r2SCAN+D3(BJ) run on C2Cl4S2 [P2_1/c], at p = 6 GPa finished: longest S–neighbour distance in the first coordination sphere = 1.812 Å, relative change in volume ΔV/V0 = -21.51 %